A Schottky pair in CsI (CsCl-type) was studied in RPA+ on HSE06's orbitals (remark: not checked against measurements), where its formation energy for well-separated, fully charged defects equals 1.42 eV.